DFT results

* CsTi2Se4 [R-3m, No. 166]: PBE total spin moment per formula unit 0.00 μB
* TiTaC [Pnma, No. 62]: r2SCAN total spin moment per formula unit 0.00 μB
* Ag3F8 [P-1, No. 2]: r2SCAN total spin moment per formula unit 0.00 μB
* Te2Se2O3 [P-1, No. 2]: r2SCAN+rVV10 total spin moment per formula unit 0.00 μB
* La2RuAlO6 [R-3, No. 148]: r2SCAN (remark: other calculations of this phase find no net moment) total spin moment per formula unit 1.00 μB
* HfZr2Co6Sn3 [Immm, No. 71]: HSE06 (remark: another spin order may be lower) total spin moment per formula unit 6.70 μB
* Cu3Co4Ru [Cm, No. 8]: r2SCAN (remark: another spin order may be lower) total spin moment per formula unit 7.76 μB
* Na2SrGeSe4 [I-42m, No. 121]: r2SCAN+rVV10 total spin moment per formula unit 0.00 μB
* CrNi2Pd [P4/mmm]: BEEF-vdW total spin moment per formula unit 2.28 μB
* Fe2PtNi [Pmm2, No. 25]: r2SCAN (remark: another spin order may be lower) total spin moment per formula unit 6.98 μB
* Y2RuCo3 [R-3m, No. 166]: N12 total spin moment per formula unit 1.76 μB
* Zn2MnS3 [Imm2, No. 44]: r2SCAN total spin moment per formula unit 0.00 μB
* Cs2LaI3Br2 [Cmcm, No. 63]: r2SCAN total spin moment per formula unit 0.00 μB
* chromium dichloride [Pnnm, No. 58]: PBE+D3 (remark: D3 may have made this false; in its own antiferromagnetic order) total spin moment per formula unit 0.00 μB
* MnCo [Cmmm]: r2SCAN total spin moment per formula unit 0.00 μB
* Ge2P2Se6 [Pc, No. 7]: r2SCAN+rVV10 total spin moment per formula unit 0.00 μB
* Ta2VSe4 [C2/m, No. 12]: r2SCAN total spin moment per formula unit 0.00 μB
* TlDy4In3Se8 [R-3m]: r2SCAN+rVV10 (remark: 4f moments left out) total spin moment per formula unit 0.00 μB
* Ba4MnRe2O12 [R-3m, No. 166]: r2SCAN (remark: other calculations of this phase find no net moment) total spin moment per formula unit 5.00 μB
* SrLa4Sb4Te [I4/mmm, No. 139]: r2SCAN total spin moment per formula unit 0.00 μB
* Cs2MgCl4 [Pnma, No. 62]: r2SCAN total spin moment per formula unit 0.00 μB
* Ra4Nb4O11 [P4/mmm, No. 123]: r2SCAN total spin moment per formula unit 0.00 μB
* MgCd3(CO3)4 [R-3, No. 148]: r2SCAN total spin moment per formula unit 0.00 μB
* Hg2SiSF6 [Fd-3m, No. 227]: r2SCAN total spin moment per formula unit 0.00 μB
* Sc3Mg6ReAu8Sn9 [Imm2, No. 44]: r2SCAN total spin moment per formula unit 0.00 μB
* HfTi3O5 [C2/m]: r2SCAN+U (remark: the magnetic order is undecided) total spin moment per formula unit 1.15 μB
* alpha-manganese(II) molybdate: LDA (remark: it relaxed far from the starting structure; in its own antiferromagnetic order) total spin moment per formula unit 0.00 μB
* rock-salt iron mononitride: r2SCAN (remark: not the ground state; doubtful) total spin moment per formula unit 3.33 μB
* Mg3Cd2In6 [P-1, No. 2]: r2SCAN+rVV10 total spin moment per formula unit 0.00 μB
* Ti15MnSi16 [Cm, No. 8]: r2SCAN total spin moment per formula unit 3.12 μB
* MgBe7Te8 [Cmc21]: r2SCAN+rVV10 total spin moment per formula unit 0.00 μB
* HfTi12Sn3O32 [C2, No. 5]: r2SCANh total spin moment per formula unit 0.00 μB